DFT results

At the DFT-LDA level, SrCaNBr (R-3m) (on the lattice of SrCaNI) shows a lowest optical phonon at the zone centre (negative if imaginary) of 40.80 cm⁻¹.